DFT results

tetragonal Mn2Pt7Co3Fe2 (space group P4mm) was studied in SevenNet-0 (machine-learned potential), where its conventional cell volume equals 192.6 Å³, its number of atoms in the cell equals 14 and its volume per atom equals 13.76 Å³.
Within PET-MAD-S 1.6 (machine-learned potential), trigonal Ti2MoN3 (space group P-3m1) is found to have a conventional cell volume of 57.85 Å³ and a number of formula units Z of 1.